DFT results

Crystal, Space group, Method, Remark, Result, experimental value
Ag3FeF7, Cm, r2SCAN+U, -, energy above hull 33 meV/atom; density 5.65 g/cm³, -
C16H13N3S, P-1, r2SCAN+rVV10, -, energy above hull 222 meV/atom; cohesive energy 5.15 eV/atom; density 1.43 g/cm³, -
AmP2O7, Pca21, DFT (r2SCAN), -, energy above hull 4 meV/atom; cohesive energy 5.48 eV/atom; density 4.42 g/cm³; formation energy with spin-orbit coupling -2.622 eV/atom, -
SmBiO₃, #12, DFT (r2SCAN), 4f levels left out, energy above hull 0.0 meV/atom; density 8.76 g/cm³; formation energy with spin-orbit coupling -2.435 eV/atom, -
C₁₅H₁₆N₂O₃, #2, r2SCAN+rVV10, -, energy above hull 163 meV/atom; cohesive energy 4.98 eV/atom; density 1.39 g/cm³, -
NaTlPuCl₆, #163, r2SCAN+rVV10, -, energy above hull 21 meV/atom; cohesive energy 3.61 eV/atom; density 4.09 g/cm³; formation energy with spin-orbit coupling -1.931 eV/atom, -
SiO₂ (silica), #63, DFT (r2SCAN), -, energy above hull 22 meV/atom; cohesive energy 6.45 eV/atom; density 1.88 g/cm³, "SiO2 (phase not stated): cohesive energy = 6.41 eV per atom, density = 2.65 g/cm³ (crystalline)"
CsKCaCl₄, #107, r2SCAN+rVV10, -, energy above hull 54 meV/atom; cohesive energy 3.83 eV/atom; density 2.54 g/cm³, -
NaLiO, #129, DFT (r2SCAN), -, energy above hull 8 meV/atom; cohesive energy 3.49 eV/atom; density 2.57 g/cm³, -
NaPuMo₂O₈, #82, DFT (r2SCAN), -, energy above hull 0.0 meV/atom; cohesive energy 5.73 eV/atom; density 6.15 g/cm³; formation energy with spin-orbit coupling -2.525 eV/atom, -
LiTl₃Zr₂Se₆, #12, r2SCAN+rVV10, -, energy above hull 2 meV/atom; cohesive energy 4.24 eV/atom; density 6.88 g/cm³; formation energy with spin-orbit coupling -1.136 eV/atom, -
LiMnCrO4, Imma, r2SCAN+U, -, energy above hull 0.0 meV/atom; density 4.30 g/cm³, -
Zn₂InF₈, #2, r2SCAN+rVV10, -, energy above hull 111 meV/atom; cohesive energy 3.55 eV/atom; density 4.76 g/cm³, -
Cs3AlSb2, Ibam, r2SCAN+rVV10, -, energy above hull 17 meV/atom; cohesive energy 2.54 eV/atom; density 4.23 g/cm³; formation energy with spin-orbit coupling -0.593 eV/atom, -
ClO₂ (chlorine dioxide), #61, r2SCAN+rVV10, -, energy above hull 196 meV/atom; cohesive energy 2.25 eV/atom; density 2.47 g/cm³, -
Sr₂CaUS₆, #14, r2SCAN+rVV10, -, energy above hull 34 meV/atom; cohesive energy 5.07 eV/atom; density 4.21 g/cm³; formation energy with spin-orbit coupling -2.035 eV/atom, -
Rb₂TiBr₅Cl, #107, r2SCAN+rVV10, -, energy above hull 2 meV/atom; cohesive energy 3.49 eV/atom; density 3.95 g/cm³, -
KAcSn₂Cl₈, #2, r2SCAN+rVV10, -, energy above hull 96 meV/atom; cohesive energy 3.75 eV/atom; density 3.44 g/cm³; formation energy with spin-orbit coupling -1.894 eV/atom, -
C₃₀H₃₀HgN₄, #2, r2SCAN+rVV10, -, energy above hull 195 meV/atom; cohesive energy 4.93 eV/atom; density 1.82 g/cm³; formation energy with spin-orbit coupling 0.015 eV/atom, -
Ba₄PuN₅, #79, DFT (r2SCAN), -, energy above hull 30 meV/atom; cohesive energy 4.37 eV/atom; density 7.08 g/cm³; formation energy with spin-orbit coupling -0.884 eV/atom, -